Calculated properties

Crystal; Space group; Case; Method; Result; experiment
Al₈Hf₃Sc; P3m1; -; r2SCAN; "unscreened Drude plasma frequency ħω_p 2.73 eV; smallest principal value of unscreened ħω_p 2.66 eV; lowest plasmon energy ħω_pl 16.44 eV; solar absorptance at zero transmittance 41 %; fraction of daylight transmitted by a 10-nm-thick film 16 %; width of the energy range where the principal components of Re ε differ in sign 0.00 eV"; -
selenium dioxide (SeO₂); Pmc2₁; +3% axial strain in the [010] direction; HSE06+BSE; "lowest direct exciton binding energy 1.295 eV; optical gap (lowest bright exciton) 4.229 eV; real part of the complex refractive index at 589 nm with excitonic effects 2.111"; unstrained SeO2 (P42/mbc): refractive index 1.76 (at 589 nm)
C10Br22; P-1; -0.8% biaxial strain in the (100) plane; rVV10; "electronic DOS in a window of about ±0.4 eV centered on the Fermi energy 0.147 states/eV per atom; strain energy E_s 0.288 meV atom⁻¹; average in-plane stress (σ_xx + σ_yy)/2 (tensile > 0) -0.239 GPa"; -
OsVLiGe; F4̄3m; -; MS-PBEl; volume per atom 13 Å³ per atom; -
Li₂Mg₂S₃O₁₂; Pbcn; Cu_Mg; r2SCAN with HSE06 band edges; "(1+/0) defect level above the top of the valence band 0.93 eV; donor ionization energy (1+/0) 6.84 eV; acceptor ionization energy (0/1-) 3.89 eV; (0/1-) defect level below the bottom of the conduction band 3.88 eV; (2-/3-) defect level above the top of the valence band 6.52 eV; (2-/3-) defect level below the bottom of the conduction band 1.25 eV"; -
CdMgTeSe; Cc; -; r2SCAN and r2SCAN+rVV10; highest polar longitudinal optical phonon frequency 308 cm-1; -
CoMn₅; Cmmm; (001) surface plane, outermost layer 3 Mn, subsurface Mn₂Co; r2SCAN; vacuum work function 4.6 eV; -
NbSi; Pnma; -; r2SCAN; volume per atom 15 Å³ per atom; -
AlSr₂GeP; P2₁/m; -; r2SCAN+rVV10; "square root of the a-axis mean-square displacement of Ge at 298 K 0.112 Å; square root of the b-axis mean-square displacement of Ge at 298 K 0.091 Å; root mean square atomic displacement (Ge, ∥ c, 298 K) 0.130 Å; square root of the a-axis mean-square displacement of P at 298 K 0.098 Å; square root of the b-axis mean-square displacement of P at 298 K 0.101 Å; root mean square atomic displacement (P, ∥ c, 298 K) 0.107 Å"; -
InCd₂CuSe₄; Cm; -; r2SCAN+rVV10; "elastic stiffness C44 15.4 GPa; elastic stiffness C55 21.6 GPa; elastic stiffness C66 14.5 GPa; elastic stiffness C15 8.2 GPa; elastic stiffness C25 -2.1 GPa; elastic stiffness C35 -0.8 GPa"; -
Na₂Si₂S₅; Cmcm; -; r2SCAN+rVV10; ΔE_f -1.1 eV per atom; -
CdMg₂Se₃; Cc; -; r2SCAN; bulk modulus B_0 50 GPa; -
Al₃Pt₄Ca₂Ge; P4̄m2; -; r2SCAN; "germanium 4p occupation number per atom 3.0; band center ε_4p − E_F of occupied Ge states -3.80 eV"; -
CsPbNpO6; Imma; -; r2SCAN; "ΔE_hull 72 meV atom⁻¹; E_coh per atom 4.78 eV per atom; theoretical density 6.67 g cm⁻³; E_form (SOC) -2.023 eV per atom"; -
SnFeZnLaO₆; Pc; -; r2SCAN+U; "Bader partial charge averaged over La sites 2.16 e; Bader partial charge averaged over Zn sites 1.31 e; Bader partial charge averaged over Fe sites 1.93 e; Bader partial charge averaged over Sn sites 2.53 e; Bader partial charge averaged over O sites -1.32 e"; -
GaMg₂Ge; P2₁/m; -; r2SCAN; average imaginary part of the interband relative permittivity (800–2500 nm) 7.9; -